DFT results

Hf$_{3}$In$_{2}$P$_{2}$ [R$\bar{3}$m, No. 166] was studied in DFT-r2SCAN, where its magnetic moment per formula unit equals 0.00 μB.
BaSrFe$_{4}$O$_{8}$ [P$\bar{3}$1m, No. 162] was studied in r2SCAN+U, where its magnetic moment per formula unit equals 0.00 μB.
Within rev-vdW-DF2, Cs$_{3}$Li$_{2}$MgPSeS [Pmn2$_{1}$, No. 31] is found to have a magnetic moment per formula unit of 0.00 μB.
Within revTPSS, CrSb$_{3}$S$_{8}$ [R$\bar{3}$m, No. 166] is found to have a magnetic moment per formula unit of 1.74 μB.
NaAgBaCrV$_{2}$O$_{8}$ [P3m1, No. 156] was studied in DFT-r2SCAN (remark: another spin order may be lower), where its magnetic moment per formula unit equals 4.00 μB.
Hf$_{3}$ZrC$_{3}$N [P6$_{3}$mc, No. 186] was studied in DFT-r2SCAN, where its magnetic moment per formula unit equals 0.00 μB.
Within DFT-r2SCAN, La$_{10}$Mg$_{4}$Sn$_{5}$O$_{30}$ [P$\bar{1}$, No. 2] (remark: the magnetic order is undecided) is found to have a magnetic moment per formula unit of 0.00 μB.
SrNiMn$_{2}$ [R3m, No. 160] was studied in rev-vdW-DF2+SOC (remark: not the ground state), where its magnetic moment per formula unit equals 7.75 μB.
CdIn$_{2}$SnAs$_{4}$ [I$\bar{4}$2m, No. 121] was studied in HSEsol, where its magnetic moment per formula unit equals 0.00 μB.
Within DFT-r2SCAN, corundum-type Mg$_{4}$Nb$_{2}$O$_{9}$ is found to have a magnetic moment per formula unit of 0.00 μB.
Within r2SCAN+D4, h-boron nitride [P6$_{3}$/mmc, No. 194] is found to have a magnetic moment per formula unit of 0.00 μB.
SrCo$_{2}$O$_{3}$ [Cmmm, No. 65] was studied in HSE12s (remark: doubtful: the cell isn't fully relaxed; another spin order may be lower), where its magnetic moment per formula unit equals 6.0 μB.
Sr$_{2}$RuNbO$_{6}$ [I4/m, No. 87] was studied in DFT-r2SCAN, where its magnetic moment per formula unit equals 1.0 μB.
Within rev-vdW-DF2, CeCuAl$_{3}$ [Fmm2, No. 42] (remark: another spin order may be lower) is found to have a magnetic moment per formula unit of 0.63 μB.
Within DFT-r2SCAN, double perovskite Ca$_{2}$AlTaO$_{6}$ is found to have a magnetic moment per formula unit of 0.00 μB.
TaWMo [Fmm2, No. 42] was studied in r2SCAN+rVV10, where its magnetic moment per formula unit equals 0.00 μB.
Within DFT (LDA), TiBi$_{2}$FeO$_{6}$ [R$\bar{3}$, No. 148] (remark: another spin order may be lower) is found to have a magnetic moment per formula unit of 4.0 μB.
Li2NiO3 [C2/m] was studied in r2SCAN+U, where its magnetic moment per formula unit equals 0.00 μB.
monoclinic NaCo(SO4)F·2H2O [P21/m, no. 11] was studied in r2SCAN+U, where its magnetic moment per formula unit equals 0.00 μB.
Within DFT-r2SCAN, Ag$_{2}$InAlSe$_{2}$S$_{2}$ [C2, No. 5] is found to have a magnetic moment per formula unit of 0.00 μB.
BeAl$_{2}$SiN$_{4}$ [Pc, No. 7] was studied in r2SCAN+rVV10, where its magnetic moment per formula unit equals 0.00 μB.
CdV2O6 [C2/m] was studied in r2SCAN+U, where its magnetic moment per formula unit equals 0.00 μB.
Within DFT-r2SCAN, BaMn$_{4}$InO$_{7}$ [F$\bar{4}$3m, No. 216] (remark: another spin order may be lower) is found to have a magnetic moment per formula unit of 19.00 μB.
Ba$_{11}$Fe$_{6}$O$_{8}$(AsO$_{3}$)$_{2}$(AsO$_{4}$)$_{6}$ [R$\bar{3}$m, No. 166] was studied in r2SCAN+U, where its magnetic moment per formula unit equals 0.00 μB.